Calculated properties

Pb₂(BO₃)Br [P321], substitutional silicon on the boron site
functional: r2SCAN with HSE06 band edges
ZPL (h⁺ capture at q = -1): 3.00 eV
relaxation energy for hole capture in charge state -1: 1.24 eV
emission peak energy for radiative hole capture in charge state -1: 1.76 eV
full width at half maximum of the emission band at 300 K for hole capture at charge -1: 0.66 eV

In5Al2SiSb6 [P1], far pair
functional: HSE06 hybrid DFT
computed width of the largest electronic gap close to EF: 0.869 eV
computed energy gap between occupied and unoccupied states: 0.000 eV

Pd2TiSi [Cmcm]
functional: r2SCAN meta-GGA
zz component of the Pd electric-field-gradient tensor in its principal axis system: 3.89 ×10²¹ V/m²
asymmetry parameter of the electric field gradient at Pd: 0.74
magnitude of e²qQ/h at the Pd site: 62.1 MHz
highest nuclear quadrupole resonance frequency of palladium: 17.2 MHz
zz component of the Ti electric-field-gradient tensor in its principal axis system: 2.40 ×10²¹ V/m²
asymmetry parameter of the electric field gradient at Ti: 0.02

Na₂CaNpF₈ [I4̄m2]
functional: r2SCAN meta-GGA
E above hull: 0.0 meV/atom
cohesive energy (E_coh): 5.08 eV/atom
volumetric mass density: 4.89 g/cm^3
formation energy per atom including spin-orbit coupling: -3.772 eV/atom